BeHgTe₂ [Cm, monoclinic]; r2SCAN+rVV10; theoretical least direct gap slope with log volume: -2.88 eV; hydrostatic bulk modulus: 50.7 GPa